Calculated properties

rhombohedral silver antimony ditelluride (No. 166) / r2SCAN+rVV10 / nearest neighbours (Ag–Te): 2.98 Å / nearest neighbours (Sb–Te): 3.08 Å
triclinic Pd$_{4}$Cu$_{2}$Ga (No. 1) / r2SCAN meta-GGA / nearest neighbours (Cu–Cu): 2.50 Å / nearest neighbours (Pd–Ga): 2.54 Å / nearest neighbours (Pd–Cu): 2.57 Å / nearest neighbours (Pd–Pd): 2.66 Å
orthorhombic Y$_{6}$Rh$_{5}$Zn (No. 71) / r2SCAN meta-GGA / nearest neighbours (Y–Rh): 2.95 Å / nearest neighbours (Y–Zn): 3.00 Å
cubic palladium triphosphide (No. 204) / r2SCAN meta-GGA / nearest neighbours (P–P): 2.20 Å / nearest neighbours (Pd–P): 2.44 Å
Sm2As4O9 (P-1) / r2SCAN meta-GGA / nearest neighbours (As–O): 1.72 Å / nearest neighbours (Sm–O): 2.34 Å
Ti3Mn2Al3 (Immm) / r2SCAN meta-GGA / nearest neighbours (Mn–Al): 2.66 Å / nearest neighbours (Ti–Mn): 2.68 Å / nearest neighbours (Ti–Al): 2.81 Å
tetragonal Ag$_{4}$In (No. 87) / r2SCAN meta-GGA / nearest neighbours (Ag–Ag): 2.92 Å / nearest neighbours (Ag–In): 2.93 Å
Ag2RuO4 (C2/m) / r2SCAN meta-GGA / nearest neighbours (Ru–O): 1.82 Å / nearest neighbours (Ag–O): 2.11 Å
hexagonal CaCo$_{3}$Ge$_{2}$ (No. 191) / r2SCAN meta-GGA / nearest neighbours (Co–Ge): 2.39 Å / nearest neighbours (Ca–Ge): 3.03 Å
orthorhombic La$_{3}$Mg$_{4}$Ir$_{4}$ (No. 71) / r2SCAN meta-GGA / nearest neighbours (Mg–Ir): 2.67 Å / nearest neighbours (La–Ir): 3.02 Å
triclinic Ba$_{3}$Ti$_{3}$O$_{8}$ (No. 2) / r2SCAN+U / nearest neighbours (Ti–O): 1.85 Å / nearest neighbours (Ba–O): 2.80 Å
rhombohedral NH$_{4}$MnAs$_{3}$S$_{6}$ (No. 146) / r2SCAN meta-GGA / nearest neighbours (N–H): 1.02 Å / nearest neighbours (As–S): 2.18 Å / nearest neighbours (Mn–S): 2.51 Å
orthorhombic Cd$_{4}$Se$_{3}$S (No. 31) / r2SCAN+rVV10 / nearest neighbours (Cd–S): 2.54 Å / nearest neighbours (Cd–Se): 2.64 Å
RaS2O7 (P-1) / r2SCAN meta-GGA / nearest neighbours (S–O): 1.44 Å / nearest neighbours (Ra–O): 2.87 Å
cubic barium monotelluride (No. 221) / r2SCAN+rVV10 / nearest neighbours (Ba–Te): 3.65 Å
Ti9Ga2Al (P4/mmm) / r2SCAN meta-GGA / nearest neighbours (Ti–Ti): 2.83 Å / nearest neighbours (Ti–Ga): 2.84 Å / nearest neighbours (Ti–Al): 2.85 Å
triclinic CuFeIBr$_{3}$ (No. 1) / r2SCAN+U+rVV10 / nearest neighbours (Fe–Br): 2.38 Å / nearest neighbours (Cu–Br): 2.43 Å / nearest neighbours (Cu–I): 2.55 Å
monoclinic HfTeSe$_{4}$ (No. 12) / r2SCAN+rVV10 / nearest neighbours (Hf–Se): 2.69 Å / nearest neighbours (Te–Se): 2.78 Å
K2Tb2US6 (#12) / r2SCAN+rVV10 / nearest neighbours (U–S): 2.71 Å / nearest neighbours (Tb–S): 2.75 Å / nearest neighbours (K–S): 3.20 Å
orthorhombic Cs$_{11}$K$_{3}$ (No. 71) / r2SCAN meta-GGA / nearest neighbours (K–K): 4.68 Å / nearest neighbours (Cs–Cs): 4.76 Å / nearest neighbours (Cs–K): 5.04 Å
MgMnO3 (R-3) / r2SCAN+U / nearest neighbours (Mn–O): 1.90 Å / nearest neighbours (Mg–O): 2.01 Å
CaMg14TiO16 (P4/mmm) / r2SCAN+U / nearest neighbours (Mg–O): 2.02 Å / nearest neighbours (Ca–O): 2.14 Å / nearest neighbours (Ti–O): 2.14 Å
orthorhombic Y$_{3}$PtCu$_{3}$ (No. 44) / r2SCAN meta-GGA / nearest neighbours (Cu–Cu): 2.48 Å / nearest neighbours (Pt–Cu): 2.48 Å / nearest neighbours (Y–Cu): 2.81 Å / nearest neighbours (Y–Pt): 2.85 Å
CsK2Ag3Sb2 (R-3m) / r2SCAN+rVV10 / nearest neighbours (Ag–Sb): 2.71 Å / nearest neighbours (K–Sb): 3.58 Å / nearest neighbours (Cs–Sb): 4.00 Å